Task: estimate the r2SCAN result for LaMn₂SiN in No. 63.
Answer: nearest neighbours (Mn–N) 1.92 Å, nearest neighbours (Mn–Si) 2.51 Å and nearest neighbours (La–N) 2.70 Å

Task: estimate the r2SCAN result for LaZrIr₂Al in No. 119.
Answer: states at the Fermi level 0.73 per eV per atom

Q: What does r2SCAN give for ScRuIrIn in No. 47?
A: The states at Fermi level with spin-orbit coupling is 0.44 per eV per atom.

Q: What does r2SCAN+U and HSE06 give for FeAl(BO3)2 in R-3?
A: The strongest infrared line is 1237 cm-1, the strongest infrared line's intensity is 5278 km/mol, the total infrared intensity is 10061 km/mol and the highest polar longitudinal frequency is 1418 cm-1.

Q: What does r2SCAN+rVV10 give for RbFeS2 in C2/c (at 600 K)?
A: The median speed (heat carriers along the best direction) is 2.1 km/s and the median lifetime (heat carriers along the best direction) is 0.94 ps.

Q: What does HSEsol give for the (110) MnCoGa surface in No. 107 (10.4 Å film) (remark: doubtful: the run may have ended in a false, metastable or unconverged electronic or spin state)?
A: The density of states within about 0.2 eV of the Fermi level is 0.253 states/eV per atom, the spin polarisation near the Fermi level is 29.80 % and the largest spin moment on one atom is 3.945 μB.

Task: estimate the PBEsol result for TlIn₃H₄Se₄ in No. 1.
Answer: mean electron effective mass 0.22 electron masses

Task: estimate the rev-vdW-DF2 result for MgZr2 in R-3m.
Answer: volume 23.0 Å³ per atom

Q: What does r2SCAN give for WO3 in P63cm?
A: The elastic constant (C11) is 213 GPa, the elastic constant (C12) is 87.2 GPa, the elastic constant (C13) is 88.5 GPa, the elastic constant (C33) is 170 GPa and the elastic constant (C44) is 56.1 GPa.

Task: estimate the r2SCAN result for Sr₂PtGe₂ in No. 12.
Answer: colour CIELAB (L*) 73, colour CIELAB (a*) -1, colour CIELAB (b*) 5 and colour CIELAB (C*) 5

Task: estimate the r2SCAN result for V₂MnPd₉ in No. 123 (on the lattice of Nb2MnPd9).
Answer: transverse speed of sound in a polycrystal 2.490 km/s and elastic Debye temperature 334.6 K

Q: What does r2SCAN with HSE06 band edges give for the point defect F(S) in alpha-AgSbS₂ in No. 15 (site 8f at 0.14 0.15 0.7)?
A: The unpaired electrons (charge +1) is 0.00, the unpaired electrons (charge 0) is 1 and the unpaired electrons (charge -1) is 0.00.